DFT results

PET-OMat-S (machine-learned potential) predicts that MnFe3PtPd [Pmm2] (remark: doubtful: the cell is unstable against strain in DFT) has an incompressibility of 254 GPa.

r²SCAN+rVV10 predicts that orthorhombic Ag$_2$SeO$_4$ (011)/tetragonal AlGaAs$_2$ (100) [zincblende (110)] has a work of interfacial separation of 1.62 J m⁻², a shortest nearest-neighbor distance across the interface of 1.81 Å and an interfacial dipole of -0.38 eV.

GW (G₀W₀@HSE06) gives calcium metagermanate perovskite [Pnma, orthorhombic] (biaxially strained by -0.75% in the (100) plane) a calculated E$_g$ of 5.12 eV.

r2SCAN gives hexagonal AuYZn [P$\bar{6}$2m, hexagonal] a resistivity–mean free path product along the worst axis of 24.0 ×10⁻¹⁶ Ω m².

r2SCAN gives orthorhombic dicopper tin trisulfide [Cmc2$_1$, orthorhombic] an optical dielectric constant (real part, 633 nm) of 9.5 and an imaginary dielectric function ε$_2$(633 nm) of 7.3.

r2SCAN gives the 119Sn Mössbauer spectrum of TiFeCoSn [F-43m] a chemical isomer shift of tin relative to SnO$_2$ or CaSnO$_3$ of 1.20 mm/s, a tin quadrupole splitting Δ of 0.08 mm/s, an EFG V$_{zz}$ (Sn) of -1.02 ×10²¹ V/m² and an asymmetry parameter η of the Sn EFG tensor of 0.00.

r2SCAN predicts that orthorhombic HfIrSi [Pnma, orthorhombic] has a magnetization M of 0.00 μB/atom.

r2SCAN gives CaLa2Ir9 [R-3m] an interband contribution to ε$_2$ at 3 eV of 17 and an interband contribution to ε$_2$ at 5 eV of 9.5.